Simulation summary

Ba5SiO4Cl6 in C2/c was studied in r2SCAN shifted to the HSE06 gap, where its onset of direct absorption at 1 per μm equals 6.59 eV, its calculated onset above band gap equals 0.37 eV, its onset of direct absorption at 10 per μm equals 7.10 eV, its direct absorption at 589 nm equals 0.00 per μm and its efficiency of an ideal solar cell 0.5 μm thick by direct absorption equals 0.0 %.

Within r2SCAN shifted to the HSE06 gap, K3PrSb2O6 in P-3m1 (remark: 4f levels left out) is found to have an onset of direct absorption at 1 per μm of 4.37 eV, a calculated onset above band gap of 0.42 eV, an onset of direct absorption at 10 per μm of 4.47 eV, a direct absorption at 589 nm of 0.00 per μm and an efficiency of an ideal solar cell 0.5 μm thick by direct absorption of 0.0 %.

KF4 in P4/mbm was studied in r2SCAN shifted to the HSE06 gap, where its onset of direct absorption at 1 per μm equals 4.06 eV, its calculated onset above band gap equals 0.03 eV, its onset of direct absorption at 10 per μm equals 4.64 eV, its direct absorption at 589 nm equals 0.00 per μm and its efficiency of an ideal solar cell 0.5 μm thick by direct absorption equals 0.0 %.

Within r2SCAN shifted to the HSE06 gap, RbScTi2O6 in C2/c is found to have an onset of direct absorption at 1 per μm of 4.93 eV, a calculated onset above band gap of 0.04 eV, an onset of direct absorption at 10 per μm of 5.22 eV, a direct absorption at 589 nm of 0.00 per μm and an efficiency of an ideal solar cell 0.5 μm thick by direct absorption of 0.0 %.

Within r2SCAN shifted to the HSE06 gap, Tm2Te4SO14 in P-1 (remark: 4f levels left out) is found to have an onset of direct absorption at 1 per μm of 4.99 eV, a calculated onset above band gap of 0.12 eV, an onset of direct absorption at 10 per μm of 5.27 eV, a direct absorption at 589 nm of 0.00 per μm and an efficiency of an ideal solar cell 0.5 μm thick by direct absorption of 0.0 %.

LaTiSi2O7 in C2 was studied in r2SCAN+U shifted to the HSE06 gap, where its onset of direct absorption at 1 per μm equals 3.32 eV, its calculated onset above band gap equals 0.08 eV, its onset of direct absorption at 10 per μm equals 6.02 eV, its direct absorption at 589 nm equals 0.00 per μm and its efficiency of an ideal solar cell 0.5 μm thick by direct absorption equals 1.0 %.

Within r2SCAN shifted to the HSE06 gap, RbTlF2 in Pmc2_1 is found to have an onset of direct absorption at 1 per μm of 4.17 eV, a calculated onset above band gap of 0.22 eV, an onset of direct absorption at 10 per μm of 4.31 eV, a direct absorption at 589 nm of 0.00 per μm and an efficiency of an ideal solar cell 0.5 μm thick by direct absorption of 0.0 %.

Within r2SCAN+U+rVV10 shifted to the HSE06 gap, CsMnICl2 in R-3m is found to have an onset of direct absorption at 1 per μm of 4.06 eV, a calculated onset above band gap of 0.00 eV, an onset of direct absorption at 10 per μm of 4.24 eV, a direct absorption at 589 nm of 0.00 per μm and an efficiency of an ideal solar cell 0.5 μm thick by direct absorption of 0.0 %.

C6H12O2N2 in P-1 was studied in r2SCAN+rVV10 shifted to the HSE06 gap, where its onset of direct absorption at 1 per μm equals 6.25 eV, its calculated onset above band gap equals 0.24 eV, its onset of direct absorption at 10 per μm equals 6.64 eV, its direct absorption at 589 nm equals 0.00 per μm and its efficiency of an ideal solar cell 0.5 μm thick by direct absorption equals 0.0 %.

C16H15N3 in P-1 was studied in r2SCAN+rVV10 shifted to the HSE06 gap, where its onset of direct absorption at 1 per μm equals 3.03 eV, its calculated onset above band gap equals 0.00 eV, its onset of direct absorption at 10 per μm equals 3.30 eV, its direct absorption at 589 nm equals 0.00 per μm and its efficiency of an ideal solar cell 0.5 μm thick by direct absorption equals 4.3 %.

ZnCoSnF6 in P312 was studied in r2SCAN+U shifted to the HSE06 gap, where its onset of direct absorption at 1 per μm equals 5.12 eV, its calculated onset above band gap equals 0.58 eV, its onset of direct absorption at 10 per μm equals 5.32 eV, its direct absorption at 589 nm equals 0.00 per μm and its efficiency of an ideal solar cell 0.5 μm thick by direct absorption equals 0.0 %.

weberite-type Ag2MgGaF7 was studied in r2SCAN shifted to the HSE06 gap, where its onset of direct absorption at 1 per μm equals 4.83 eV, its calculated onset above band gap equals 1.02 eV, its onset of direct absorption at 10 per μm equals 7.17 eV, its direct absorption at 589 nm equals 0.00 per μm and its efficiency of an ideal solar cell 0.5 μm thick by direct absorption equals 0.0 %.

MnB2I8 in C2/m was studied in r2SCAN+U+rVV10 shifted to the HSE06 gap, where its onset of direct absorption at 1 per μm equals 3.49 eV, its calculated onset above band gap equals 0.37 eV, its onset of direct absorption at 10 per μm equals 4.12 eV, its direct absorption at 589 nm equals 0.00 per μm and its efficiency of an ideal solar cell 0.5 μm thick by direct absorption equals 1.2 %.

RbLiS in P4/nmm was studied in r2SCAN shifted to the HSE06 gap, where its onset of direct absorption at 1 per μm equals 3.94 eV, its calculated onset above band gap equals 0.10 eV, its onset of direct absorption at 10 per μm equals 4.40 eV, its direct absorption at 589 nm equals 0.00 per μm and its efficiency of an ideal solar cell 0.5 μm thick by direct absorption equals 0.1 %.

Within r2SCAN+U shifted to the HSE06 gap, SrCo2(PO4)2·2H2O in C2/m is found to have an onset of direct absorption at 1 per μm of 5.02 eV, a calculated onset above band gap of 0.40 eV, an onset of direct absorption at 10 per μm of 6.96 eV, a direct absorption at 589 nm of 0.00 per μm and an efficiency of an ideal solar cell 0.5 μm thick by direct absorption of 0.0 %.

Within r2SCAN+rVV10 shifted to the HSE06 gap, SrCa4Se5 in C2/m is found to have an onset of direct absorption at 1 per μm of 3.85 eV, a calculated onset above band gap of 0.87 eV, an onset of direct absorption at 10 per μm of 3.96 eV, a direct absorption at 589 nm of 0.00 per μm and an efficiency of an ideal solar cell 0.5 μm thick by direct absorption of 0.2 %.